Crystal; Symmetry; Case; experimental value; Theory; Remark; Result
Ga1 S3 Sc1 Te1 Zn1; P1; -; -; PBEsol; -; "average ε∞ 7.253; n∞ (orientational average) 2.693"
Al2 Hf1 Sc9; P4/mmm; -; -; r²SCAN; -; "PDOS(EF) of scandium 3d orbitals per eV per atom of Sc 0.90; PDOS(EF) of hafnium 5d orbitals per eV per atom of Hf 1.25; PDOS(EF) of aluminum 3p orbitals per eV per atom of Al 0.20"
La2RhCuZn4; Amm2; (010) surface, ending in La2RhCuZn4 over La2RhCuZn4; -; r²SCAN; -; E_vac − EF 3.34 eV
Bi1 Cl14 Fr1; P1; -; -; r2SCAN+rVV10; -; "hole effective mass mh* at 16° from the (100) normal 5.1 m₀; effective mass of holes at 5° to the ac-plane normal 21 m₀; hole mass 14° off the c-axis 40 m₀"
TmP5; P21/m; -; -; r²SCAN; -; highest polar LO phonon frequency 487 cm^-1
hexagonal barium bromide; P-62m; -; BaBr2 (Pnma): refractive index = 1.75 (at 589 nm, 298 K); r2SCAN and r2SCAN+rVV10; -; "high-frequency dielectric constant 3.51; vibrational part of the static dielectric constant 6.71; real part of the refractive index 1.87; birefringence Δn 0.026; normal-incidence reflectivity from ε∞ 0.092; clamped-ion polarisability 10.9 Å³ per formula unit"
Hf6 Sb2 Sn1; P-62m; -; -; r²SCAN; -; V/N 22.0 Å³/atom
Al1 Co1 Pt1; P6_3/mmc; -; -; HSE06; doubtful; "arithmetic mean of the Voigt and Reuss shear moduli 77.97 GPa; isotropic Young's modulus in the Voigt–Reuss–Hill (VRH) scheme 201.9 GPa; Poisson's ratio (Hill) 0.295; longitudinal wave speed cL in a polycrystal 4.827 km s⁻¹; shear sound speed (polycrystalline) 2.603 km s⁻¹; elastic-constant Debye temperature TD 363.2 K"
C16H17NO4SZn; P2_1; -; -; r2SCAN+rVV10 shifted to the HSE06 gap; -; "refractive index in the long-wavelength limit 1.80; high-frequency dielectric constant 3.24; n(589 nm) 1.88; optical anisotropy Δn in the long-wavelength limit 0.292; birefringence value (Δn) at λ = 589 nm 0.359; Abbe number (νd) 10"
zirconyl sulfate; C2/c; -; -; r²SCAN; -; "electron effective mass for density of states calculations 7.4 m₀; effective density of states in the conduction band at 300 K 5e+20 per cm³; energy separation to the next conduction band 0.00 eV; hole effective mass mp* 5.4 m₀; hole density-of-states effective mass 9.4 m₀; VB effective density of states at 300 K 7.2e+20 per cm³"
N4 Nb3 Re2; P6_3/mmc; spin-orbit: if heavy; -; Ziman's formula (on r2SCAN's electron-phonon coupling, with PBEsol's spin-orbit correction); -; r2SCAN phonon-limited temperature coefficient of resistivity α at 300 K with any correction for spin-orbit coupling 0.411 % per K
Ge1 Pt1 Te1; Pmn2_1; -; -; optPBE-vdW; -; D(E) averaged from about 0.2 eV below to about 0.2 eV above EF 0.204 states/eV per atom
C5H8O5; C2; -; -; r2SCAN+rVV10; -; "average QTAIM charge of C 0.86 e; average QTAIM charge of H 0.23 e; average QTAIM charge of O -1.22 e"
Nb5 W2; R-3m; on the lattice of V5W2; -; PET-MAD-S 1.6 (machine-learned potential); -; "arithmetic mean of the Voigt and Reuss shear moduli 98.77 GPa; isotropic Young's modulus in the Voigt–Reuss–Hill (VRH) scheme 273.9 GPa; elastic stiffness c11 526.4 GPa; elastic stiffness c12 332.8 GPa; elastic stiffness c13 344.7 GPa; elastic stiffness c33 528.6 GPa"
Bi2 S9 Y4; C2/m; -; -; HSE06+D3; -; formation energy per atom -1.68 eV/atom
Ge1 La4 Pd3; Pmm2; -; -; r²SCAN; -; "L* value 75; CIE a* 0.00; b* value 6; metric chroma C*ab 6"
Cd1 Eu1 Pb1; P6_3mc; -; -; r²SCAN; -; "elastic stiffness constant C11 84.3 GPa; elastic stiffness constant C12 37.4 GPa; elastic stiffness constant C13 21.1 GPa; elastic stiffness constant C33 57.4 GPa; elastic stiffness constant C44 34.9 GPa"
I41/amd YSi2(001) on C2/m BiSe2(100); -; -; -; r2SCAN+rVV10; this method failed a lab check: work of separation; interface separation energy 1.15 J m-2
C14H10N6S4Zn; P21212; N vacancy, site 4c at 0.11 0.05 0.4; -; DD-RSH-CAM; further charges may be stable; "ε(+/0) − Ev 2.79 eV; Ec − ε(+/0) 1.46 eV"
Ca4 F10 Mn1; R-3m; -; -; r2SCAN+U; -; "electron effective mass in the ab plane 0.59 m₀; effective mass of electrons along the crystallographic c axis 2.3 m₀"
Sn1 V8; I4/mmm; (101) face, 11.5 Å film; -; r²SCAN; -; D(E) averaged from about 0.2 eV below to about 0.2 eV above EF 1.044 states/eV per atom
Ac1 Pt2 Si2; P4/nmm; -; -; r²SCAN; -; "occupation n_6d per Ac atom 2.4; occupied Ac 6d band centre relative to EF -3.45 eV; occupation n_5f per Ac atom 0.5; occupied Ac 5f band centre relative to EF -3.76 eV; occupation n_5d per Pt atom 8.9; occupied Pt 5d band centre relative to EF -4.10 eV"
Ag1 Ir1 Sr5; C2/c; -; -; r²SCAN; -; "PDOS(EF) of strontium 4d orbitals per eV per atom of Sr 0.51; PDOS(EF) of iridium 5d orbitals per eV per atom of Ir 0.11; PDOS(EF) of silver 4d orbitals per eV per atom of Ag 0.014"
Br1 Cl1 Mn1; C2/m; -; -; r2SCAN+U+rVV10 shifted to the HSE06 gap; -; "refractive index in the long-wavelength limit 1.89; high-frequency dielectric constant 3.56; n(589 nm) 1.92; optical anisotropy Δn in the long-wavelength limit 0.045; birefringence value (Δn) at λ = 589 nm 0.050; Abbe number (νd) 34"